r²SCAN+rVV10 run on monoclinic Tl₂CeSmS₄ [P2/m, No. 10] finished: net magnetic moment excluding Sm 4f moments = 1 μB per formula unit, μ_0M excluding Sm 4f moments = 0.053 T